DFT results

According to r2SCAN, rhombohedral Y₂AuZn₁₆ (R3m) has a states at the Fermi level of 0.26 per eV per atom.
According to r²SCAN + SOC, monoclinic Mn₂TiTe₄ (C2/m) has an orbital moments (spins along [0.41 0 1], Ti) of -0.023 μB.
At the r2SCAN level, trigonal Ta₃NbCr₈ (P3m1) shows an elastic constant (C11) of 380 GPa, an elastic constant (C12) of 196 GPa, an elastic constant (C13) of 187 GPa, an elastic constant (C33) of 400 GPa, an elastic constant (C44) of 70.1 GPa and an elastic constant (C14) of -0.2 GPa.
According to optB86b-vdW, monoclinic Pb₃S₂Br₂ (C2/m) has a formation energy of -0.71 eV per atom.
According to r²SCAN+rVV10, orthorhombic Sr₂MnAs₂ (Ibam) has a mean phonon frequency (Sr) of 109 cm-1, a mean phonon frequency (Mn) of 176 cm-1 and a mean phonon frequency (As) of 138 cm-1.
According to r²SCAN shifted to the HSE06 gap + SOC, trigonal PbYSbI₂ (P3m1) has a refractive index at 589 nm (across c) of 4.01 and a refractive index at 589 nm (along c) of 3.54.
According to r²SCAN with HSE06 band edges, a K(Ca) center in monoclinic K₂Ca₆Si₄O₁₅ (P2/c) (2e site (0, 0.7, 0.25)) (remark: further charges may be stable) has a transition level above valence band (0/-1) of 1.40 eV and a transition level below conduction band (0/-1) of 5.26 eV.
At the r2SCAN level, the (11-20) surface of SrGe7P12 (R-3) (ending in half a plane of SrGe over P) shows a calculated gap at face of 0.68 eV.
According to r²SCAN+rVV10, orthorhombic BaYCuSe₃(010) surface (Cmcm) (top layer Ba, then 2 Se) has a surface energy of 0.82 J/m².
At the vdW-DF3-opt1 level, ZrNi2Sn (P63/mmc) shows a density of states within about 0.2 eV of the Fermi level of 0.697 states/eV per atom.
According to r2SCAN, Cl migration by the interstitial mechanism in Si2N2O (Cmc21) (orthorhombic, charge +1) has a migration barrier (along [0 0 1]) of 0.76 eV.
According to HSE06, monoclinic Li₂Al₂Te₃Se (C2) has a density of 3.906 g/cm³, a mean distance to the nearest neighbour of 2.532 Å, a lattice constant a of 12.98 Å, a lattice constant b of 6.295 Å, a lattice constant c of 6.198 Å and a β of the conventional cell of 117.2 °.
According to r2SCAN, monoclinic Ba₂PoO₅ (C2/c) has a r2SCAN gap without the coupling of 1.76 eV.
According to PET-MAD-S 1.6 (machine-learned potential), tetragonal WGeO₄ (P4/mmm) (pressure: 3 GPa) has a volume of 9.7 Å³ per atom.
According to r2SCAN, tetragonal Er₂MgSi₂ (P4/mbm) has a shear modulus of 68 GPa and a Young's modulus of 162 GPa.
According to r²SCAN+rVV10, monoclinic K₃Sr₂USe₆ (C2/m) has a magnetic moment of 0.00 μB per atom.